Calculated properties

According to r2SCAN meta-GGA, the 237Np Mössbauer spectrum of orthorhombic CsPbNpO6 (space group Imma, #74) has a Np IS vs. NpAl2 of -82 mm/s, a Np quadrupole coupling constant of -75.65 mm/s, an EFG tensor eigenvalue V_zz for Np of -38.7 ×10²¹ V/m² and a (V_xx − V_yy)/V_zz at the Np site of 0.22.
According to r2SCAN meta-GGA, the 237Np Mössbauer spectrum of monoclinic Na3CrNp2N6 (space group C2/m, #12) has a Np IS vs. NpAl2 of -49 mm/s.
According to r2SCAN meta-GGA, the 237Np Mössbauer spectrum of trigonal TlMgNpCl6 (space group P-31c, #163) has a Np IS vs. NpAl2 of 29 mm/s.